First-principles data

* NaSmO<sub>2</sub> in I4<sub>1</sub>/amd: r2SCAN atomic volume 14.7 A^3/atom
* Li<sub>3</sub>(N<sub>3</sub>)Br<sub>2</sub> in C2/m: r2SCAN high-frequency dielectric constant 3.03, lowest optic-mode frequency ω<sub>opt</sub>,min 73 1/cm, frequency of the highest optical mode at the Γ point (LO–TO splitting included) 2228 1/cm, in-phase vibration frequency of Li and its periodic replicas 239 1/cm